[DFT (PBEsol)] Ge9C in Imm2: unit cell volume = 405.1 Å³, number of atoms in the cell = 20, volume per atom = 20.26 Å³
[vdW-DF-cx] Li4Ta7Nb5O32 in P1, No. 1: unit cell volume (48 atoms) = 547.7 Å³
[DFT (PBEsol)] In2AlP3 in P3m1, No. 156: unit cell volume = 142.0 Å³, number of formula units Z = 1
[GFN1-xTB (tight binding)] luzonite-type InGa3P4 in P-43m, No. 215: cell volume V = 185.0 Å³, number of formula units Z = 1
[r²SCAN+D4] Fr2KBiH2F4 in I4/mmm, No. 139: volume of the unit cell (20 atoms) = 443.7 Å³
[DFT (r2SCAN)] Mn3Ni8Al5 in Pm-3m, No. 221: conventional cell volume (16 atoms) = 190.7 Å³
[r²SCAN+rVV10] Cu2InGaSe4 in I-42m, No. 121: volume of the unit cell = 364.8 Å³, number of atoms in the cell = 16
[DFT (r2SCAN)] Al3Nb3C4 in P3m1: volume of the conventional unit cell (10 atoms) = 125.6 Å³